Calculated properties

Calculations on Si4S7O (P1) with HISS yield a cell volume V of 255.1 Å³ and a number of atoms in the cell of 12.
Calculations on WNi<sub>3</sub> (No. 221) with EAM (force field) yield a cell volume V (4 atoms) of 46.75 Å³.
With r2SCAN+rVV10, we obtain for Hf2CBr2 (R-3m) a cell volume V (hexagonal axes) of 292.3 Å³, a number of atoms in the cell of 15 and a volume per atom of 19.49 Å³.
Calculations on SiO2 (Pnma) with SevenNet-0 (machine-learned potential) yield a cell volume V (Z = 4) of 105.8 Å³ and a volume per atom of 8.814 Å³.